Calculated properties

RbYMnWO6 (space group P21) was studied in r2SCAN+U shifted to the HSE06 gap, where its n (λ = 589 nm, E nearly ⊥ ab) equals 2.01, its index of refraction at 4° to the a-axis for a wavelength of 589 nm equals 2.11 and its index of refraction for b-polarized light (589 nm) equals 2.13. AgBi(SeO<sub>4</sub>)<sub>2</sub> (space group #82) was studied in r2SCAN shifted to the HSE06 gap + spin-orbit coupling, where its n(E ⊥ c) at 589 nm equals 2.20 and its refractive index at 589 nm for light polarized along c equals 2.19. Within r2SCAN+rVV10 shifted to the HSE06 gap, C<sub>12</sub>H<sub>16</sub>N<sub>2</sub>O<sub>3</sub> (space group #2) is found to have a real part of the refractive index at 589 nm with the electric field 45° off the b axis of 1.59, an index of refraction at 29° to the a-axis for a wavelength of 589 nm of 1.74 and a n at 589 nm along the indicatrix axis 11° from the crystallographic c axis of 1.77. Within r2SCAN+rVV10 shifted to the HSE06 gap, Ba<sub>2</sub>SnTe<sub>2</sub>F<sub>2</sub> (space group #115) is found to have a n(E ⊥ c) at 589 nm of 2.89 and a refractive index at 589 nm for light polarized along c of 3.15.